First-principles data

| Formula | Space group | Method | Unit cell volume (10 atoms) [Å³] |
|---|---|---|---|
| Zr3Ni3CuSn3 | P3m1 | DFT-r2SCAN | 178.0 |